Computed values

r2SCAN+rVV10 predicts that K₃Ag₃As₂ in R3̄m has a rms displacement along one axis at 0 K (K) of 0.068 Å, a rms displacement along one axis at 0 K (Ag) of 0.046 Å and a rms displacement along one axis at 0 K (As) of 0.047 Å. DFT-r2SCAN predicts that Ca₄SbAsO in I4mm has a rms displacement along one axis at 0 K (Ca) of 0.054 Å, a rms displacement along one axis at 0 K (Sb) of 0.038 Å, a rms displacement along one axis at 0 K (As) of 0.044 Å and a rms displacement along one axis at 0 K (O) of 0.060 Å. DFT-r2SCAN gives BaAlSiH in P3m1 a rms displacement along one axis at 0 K (Ba) of 0.039 Å, a rms displacement along one axis at 0 K (Al) of 0.053 Å, a rms displacement along one axis at 0 K (Si) of 0.054 Å and a rms displacement along one axis at 0 K (H) of 0.133 Å. DFT-r2SCAN gives BaPr₂CoS₅ in I4/mcm a rms displacement along one axis at 0 K (Ba) of 0.043 Å, a rms displacement along one axis at 0 K (Pr) of 0.036 Å, a rms displacement along one axis at 0 K (Co) of 0.044 Å and a rms displacement along one axis at 0 K (S) of 0.055 Å. r2SCAN+rVV10 gives CrPSe₄ in C2/m a rms displacement along one axis at 0 K (Cr) of 0.044 Å, a rms displacement along one axis at 0 K (P) of 0.047 Å and a rms displacement along one axis at 0 K (Se) of 0.045 Å. DFT-r2SCAN gives Hf₂Te in C2/m a rms displacement along one axis at 0 K (Hf) of 0.031 Å and a rms displacement along one axis at 0 K (Te) of 0.035 Å. DFT-r2SCAN gives Sc2Se2S in C2/m a rms displacement along one axis at 0 K (Sc) of 0.048 Å, a rms displacement along one axis at 0 K (Se) of 0.042 Å and a rms displacement along one axis at 0 K (S) of 0.051 Å. DFT-r2SCAN predicts that TiGeSi in C2/c has a rms displacement along one axis at 0 K (Ti) of 0.039 Å, a rms displacement along one axis at 0 K (Ge) of 0.039 Å and a rms displacement along one axis at 0 K (Si) of 0.050 Å. DFT-r2SCAN predicts that Ba₆Re₂ON₆ in R3̄ has a rms displacement along one axis at 0 K (Ba) of 0.040 Å, a rms displacement along one axis at 0 K (Re) of 0.032 Å, a rms displacement along one axis at 0 K (O) of 0.069 Å and a rms displacement along one axis at 0 K (N) of 0.071 Å. DFT-r2SCAN gives KH₃F₄ in R3̄c a rms displacement along one axis at 0 K (K) of 0.067 Å, a rms displacement along one axis at 0 K (H) of 0.134 Å and a rms displacement along one axis at 0 K (F) of 0.086 Å. r2SCAN+U predicts that ZnCo₃O₇ in R3̄ has a rms displacement along one axis at 0 K (Zn) of 0.041 Å, a rms displacement along one axis at 0 K (Co) of 0.034 Å and a rms displacement along one axis at 0 K (O) of 0.051 Å. r2SCAN+rVV10 predicts that BaSrAuN in Cmcm has a rms displacement along one axis at 0 K (Ba) of 0.040 Å, a rms displacement along one axis at 0 K (Sr) of 0.042 Å, a rms displacement along one axis at 0 K (Au) of 0.045 Å and a rms displacement along one axis at 0 K (N) of 0.068 Å. DFT-r2SCAN predicts that BaYAgS₃ in Cmcm has a rms displacement along one axis at 0 K (Ag) of 0.045 Å, a rms displacement along one axis at 0 K (Ba) of 0.043 Å, a rms displacement along one axis at 0 K (Y) of 0.040 Å and a rms displacement along one axis at 0 K (S) of 0.053 Å. r2SCAN+rVV10 predicts that Sr₃Ga₂Sb₄ in C2/c has a rms displacement along one axis at 0 K (Sr) of 0.048 Å, a rms displacement along one axis at 0 K (Ga) of 0.047 Å and a rms displacement along one axis at 0 K (Sb) of 0.041 Å. DFT-r2SCAN gives Gd₄Hf₃O₁₂ in P1̄ a rms displacement along one axis at 0 K (Gd) of 0.030 Å, a rms displacement along one axis at 0 K (Hf) of 0.027 Å and a rms displacement along one axis at 0 K (O) of 0.054 Å. DFT-r2SCAN gives In₃O₂F₅ in Pnma a rms displacement along one axis at 0 K (In) of 0.033 Å, a rms displacement along one axis at 0 K (O) of 0.052 Å and a rms displacement along one axis at 0 K (F) of 0.061 Å.